Computed values

AlCo<sub>5</sub>Si<sub>2</sub> in Immm by DFT (PBEsol) → volume of the unit cell (16 atoms) 169.0 Å³
TiIr2Al in Fm-3m by AM05 → volume of the unit cell (16 atoms) 224.8 Å³, volume per atom 14.05 Å³
chalcopyrite InCuSe<sub>2</sub> in I-42d by SCAN → volume of the unit cell 390.4 Å³, number of formula units Z 4
Co6Ru2Al17Ge3 in Amm2 by DFT (r2SCAN) → volume of the unit cell (56 atoms) 779.5 Å³, volume per atom 13.92 Å³
Bi in I4<sub>1</sub>/amd by DFT (r2SCAN) → volume of the unit cell (4 atoms) 133.9 Å³
Re2AgIn in P4/mmm by DFT (r2SCAN) → volume of the unit cell 66.25 Å³, number of atoms in the cell 4
Ti2AuH2 in I4/mmm by DFT (r2SCAN) → volume of the unit cell (Z = 2) 110.6 Å³, volume per atom 11.06 Å³
Hf<sub>4</sub>Cu<sub>2</sub>YLaN<sub>8</sub> in Amm2 by r2SCAN+SOC → volume of the unit cell (Z = 2) 394.4 Å³
TaTiO<sub>4</sub> in Pnc2 by PET-OMat-S (machine-learned potential) → volume of the unit cell (12 atoms) 136.4 Å³
W<sub>2</sub>ScLuN<sub>6</sub> in Pc by DFT (r2SCAN) → volume of the unit cell (20 atoms) 227.0 Å³
C<sub>14</sub>H<sub>10</sub>In<sub>2</sub>Cl<sub>4</sub>O<sub>4</sub> in P-1 by r2SCAN+D4 → volume of the unit cell 441.0 Å³, number of formula units Z 1, volume per atom 12.97 Å³
SnAgLi<sub>2</sub> in Fm-3m by DFT (PBEsol) → volume of the unit cell 265.7 Å³, number of atoms in the cell 16